With r2SCAN+rVV10 with HSE06 band edges, we obtain for Fm-3m KF(100) on R-3m Sr3P2O8(01-15), fit 2 a barrier height for holes going from KF to Sr₃P₂O₈ of -1.61 eV and a barrier height for electrons going from Sr₃P₂O₈ to KF of -0.749 eV.
Calculations on BeCdHg₂Te₄ in P-42m with DFT-PBEsol yield a hole eff. mass (directional harmonic avg.) of 0.117 m0, a polycrystalline shear modulus in the Voigt-Reuss-Hill approximation of 17.79 GPa, a Hill-averaged Young's modulus of 47.24 GPa, a stiffness matrix element C11 of 61.26 GPa and a stiffness matrix element C12 of 38.63 GPa.
With DFT-r2SCAN, we obtain for Ca₂Pt₂ZnAl in Ibam an ε″ (interband, 3 eV) of 6.8 and an ε″ (interband, 5 eV) of 4.3.
With DFT-r2SCAN, we obtain for NiPt in R-3m (remark: doubtful: the result may have an error that comes from the set-up or the analysis) a minimum optical phonon frequency ω_min at the Γ point (imaginary modes negative) of 16.94 1/cm.
With DFT-r2SCAN, we obtain for Mg₂Pd₃Bi₂ in R3m an unscreened plasma energy of the conduction electrons of 5.03 eV, a lowest bare plasma energy over all polarisations of 4.96 eV, a lowest bulk plasmon energy of 12.90 eV, an α_s (opaque sample) of 45 %, a fraction of daylight transmitted by a 10-nm-thick film of 25 % and a width of the energy range where the principal components of Re ε differ in sign of 0.00 eV.
With DFT-PBEsol, we obtain for ordered Zn₀.₈Cd₀.₂S₀.₆Te₀.₄ in P1 (remark: doubtful) a static k value of 11.
Calculations on TlGaTe2 in I4/mcm with r2SCAN+rVV10 yield a bulk-to-shear modulus ratio of 1.71, a longitudinal speed of sound of 2.69 km/s, a transverse sound velocity of 1.54 km/s, a mean sound velocity v_m of 1.71 km/s, a characteristic Debye temperature Θ of 163 K and a lower limit of lattice thermal conductivity of 0.33 W/(m K). Measurements on TlGaTe2 (I4/mcm) find a Debye temperature of 155 K (TlSe type).
Calculations on K₂Bi₈Se₁₃ in C2/m with r2SCAN shifted to the HSE06 gap + SOC yield a calculated absorption onset relative to the band gap of 0.21 eV, an E_onset (direct absorption, α = 10/μm) of 1.58 eV, an optical absorption coefficient for vertical transitions at a wavelength of 589 nm of 42 per μm and a η_max of an ideal 0.5 μm thick solar cell (direct transitions only) of 21.2 %.